{"formula": "ScPt5Si (scandium platinum silicide)", "sg": "P4/mmm", "xc": "GGA-PBEsol", "B_0 [GPa]": 229}
{"formula": "Sr6SnO8 (strontium tin oxide)", "sg": "Fm-3m", "xc": "HSE", "high-frequency relative permittivity": 3.19, "refractive index (RI)": 1.79, "birefringence magnitude": 0.000, "electronic zero-frequency reflectivity R(0)": 0.080, "electronic polarizability [Å³ per formula unit]": 26.2}
{"formula": "NaLi7I8 (sodium lithium iodide)", "sg": "Fm-3m", "xc": "r²SCAN", "atomic volume [Å³/atom]": 28.1}
{"formula": "PtSeS", "sg": "R-3m", "xc": "r2SCAN+rVV10", "exfoliation energy (E_exf) [meV/Å^2]": 22.1, "energy per atom required to isolate a layer from the bulk [meV/atom]": 84, "exfoliation energy from a more stable stacking [meV/Å^2]": 22.2, "work function difference ΔΦ between the two faces of the monolayer [eV]": 0.74}
{"formula": "SrCo2(PO4)2", "sg": "P-1", "case": "T/K = 600", "xc": "r2SCAN+U", "frequency at which the normalised accumulated lattice thermal conductivity reaches 50% [cm⁻¹]": 43, "frequency at which the normalised accumulated lattice thermal conductivity reaches 90% [cm⁻¹]": 122}
{"formula": "SrMgPd4Sb2 (strontium magnesium palladium antimonide)", "sg": "R-3m", "xc": "r²SCAN", "N(E_F) including spin-orbit coupling [per eV per atom]": 0.40}
{"formula": "Fr2PbBr2Cl2", "sg": "I4/mmm", "xc": "r2SCAN+rVV10", "DOS effective mass m_d* of the conduction band [m_e]": 0.85, "N_C (300 K) [cm⁻³]": 2e+19, "energy separation to the next conduction band [eV]": 0.00, "hole effective mass m_h* [m_e]": 0.42, "hole density-of-states effective mass [m_e]": 1.1, "300 K effective density of valence-band states N_V [cm⁻³]": 2.9e+19}
{"formula": "KSrBO3", "sg": "P6_3/mmc", "xc": "r2SCAN with spin–orbit coupling", "spin-splitting energy ΔE (VB) [meV]": 0.00, "valence-band linear Rashba/Dresselhaus spin-splitting coefficient [eV Å]": 0.00, "spin splitting of the conduction band [meV]": 0.00, "spin-splitting parameter α of the conduction band [eV Å]": 0.00}
{"formula": "GeSiC", "sg": "Imm2", "xc": "HSE", "remark": "without LO-TO splitting", "highest-frequency Γ mode without LO–TO splitting [cm⁻¹]": 710}
{"formula": "LiTbO2 (lithium terbium oxide)", "sg": "Pnma", "xc": "HSE", "high-frequency relative permittivity": 3.42, "refractive index (RI)": 1.85, "birefringence magnitude": 0.103, "electronic zero-frequency reflectivity R(0)": 0.089, "electronic polarizability [Å³ per formula unit]": 5.37}
{"formula": "C10H12MoO2S4", "sg": "P-1", "xc": "r2SCAN+rVV10 shifted to the HSE06 gap", "computed onset energy in excess of the band gap E_g [eV]": 0.00, "photon energy at which the direct absorption coefficient reaches 10 μm⁻¹ [eV]": 1.84, "absorption coefficient at 589 nm from direct transitions [per μm]": 18, "maximum theoretical PV efficiency for a 0.5-micrometer-thick absorber (direct absorption only) [%]": 26.3}
{"formula": "C6H11NO2", "sg": "P-1", "xc": "r2SCAN+rVV10", "E_form [eV atom⁻¹]": -0.37}